Computed values

Compound, Space group, Functional, L* (CIELAB colour), CIELAB a*, b*, C* (CIELAB color)
Pt₄ZrLa₂Ge₃, P4̄m2, DFT-r2SCAN, 71, 3, -3, 4
L21 InAg₂Er, -, DFT-r2SCAN, 81, -3, 8, 9
ZnYCa, I4mm, DFT-r2SCAN, 80, -5, 5, 7
antiperovskite InTi₃C, Pm3̄m, DFT-r2SCAN, 76, -1, -10, 11